First-principles data

* trigonal ordered YPd2In0.5Al0.5 (P-3m1): r²SCAN Vzz at the Y nucleus -4.83 ×10²¹ V/m², Y-site field-gradient asymmetry parameter 0.00, Vzz at the In nucleus 15.3 ×10²¹ V/m², In-site field-gradient asymmetry parameter 0.00, absolute value of the nuclear quadrupole coupling constant of indium 286 MHz, highest In NQR frequency 47.7 MHz
* triclinic Bi3TaO7 (P-1), point defect Cl_O, 2i, frac. coords. 0.47 0.38 0.69, growth conditions minimizing the defect's E_form: r2SCAN with HSE06 band edges (remark: further charges may be stable) formation energy with the Fermi level at midgap 2.03 eV
* rhombohedral LaH2I (R-3m), +4.5% shear deformation between [11-20] and [1-100]: rVV10 (remark: without LO-TO splitting) maximum zone-center phonon frequency (no LO-TO splitting) 1056 cm^-1
* rhombohedral NaBiTe2 (R-3m): r2SCAN+rVV10 Vzz at the Na nucleus -0.095 ×10²¹ V/m², Na-site field-gradient asymmetry parameter 0.00, absolute value of the nuclear quadrupole coupling constant of sodium 0.238 MHz, highest Na NQR frequency 0.119 MHz, Vzz at the Bi nucleus 2.83 ×10²¹ V/m², Bi-site field-gradient asymmetry parameter 0.00
* PtS (P42/mmc), neutral Pt vacancy, Pt-rich: r²SCAN formation energy of the unrelaxed defect 2.64 eV, change in total magnetization 0.0 Bohr magnetons
* orthorhombic CsNaTiO3 (Cmcm), point defect V_Na: r2SCAN with HSE06 band edges (remark: further charges may be stable) ZPL energy for electron capture by the 0 charge state 4.01 eV, E_rel (e⁻ capture at q = 0) 1.49 eV, ⟨ħω⟩ (e⁻ capture, initial q = 0) 60 meV, lower limit of the Huang-Rhys parameter for electron capture at q = 0 24.8, classical electron capture barrier ΔEb (initial charge 0) 1.06 eV, emission maximum assuming radiative electron capture by a center of charge 0 2.52 eV
* AuTe2F (Cm): r2SCAN+rVV10 average Au Bader charge -0.17 e, average Te Bader charge 0.46 e, average F Bader charge -0.75 e
* tetragonal Ba2InO3Br (P4/nmm), biaxially strained by -2% in the (001) plane: r2SCAN+D3(BJ) V/N 20 Å³/atom
* BaMoO3(SeO3) (P21/c), O vacancy, site 4e at 0.11 0.61 0.0: r2SCAN with HSE06 band edges (remark: further charges may be stable; From another starting structure this defect rearranged the whole cell, so a lower form exists, its energies are upper limits, and its levels may be wrong) number of unpaired spins in charge state +2 0.00, number of unpaired spins in charge state +1 1, number of unpaired spins in charge state 0 0.00
* rhombohedral Au4InGa2 (R-3m): HSE theoretical electronic band gap 0.0 eV
* hexagonal ordered WTe0.5Se1.5 (P-6m2): r2SCAN+rVV10 V/N 22 Å³/atom
* orthorhombic ordered Rb0.5Na0.5AgCl2 (I222): HSE theoretical direct gap Eg^dir 3.79 eV, theoretical band gap in the presence of spin-orbit coupling 2.83 eV
* monoclinic Bi(TeO3)I (P21/c): r2SCAN+rVV10 Te 5p orbital occupancy per atom 1.9, Te 5p-band center vs. VBM (occupied states) -4.72 eV, I 5p orbital occupancy per atom 5.4, I 5p-band center vs. VBM (occupied states) -0.86 eV, O 2p orbital occupancy per atom 5.0, O 2p-band center vs. VBM (occupied states) -3.36 eV
* monoclinic La8PdZn2 (C2/m): r²SCAN (remark: metallic, and in good metals electrons carry most of the heat) K/G 2.95, longitudinal speed of sound 2.84 km/s, shear-wave speed cs 1.37 km/s, average acoustic velocity 1.54 km/s, θ_Debye 147 K, minimum phonon thermal conductivity 0.32 W/mK
* cubic Ag7In (Fm-3m): GGA-PBEsol minimum optical phonon frequency ω_min at the Γ point (imaginary modes negative) 69.94 cm^-1, dimensionless electron–phonon coupling λel-ph 0.184, conduction-electron mean free path at 300 K 29.47 nm
* monoclinic AlCl5 (Cm): r2SCAN+rVV10 nearest-neighbour spacing d(Cl–Cl) 2.00 Å, nearest-neighbour Al–Cl distance 2.12 Å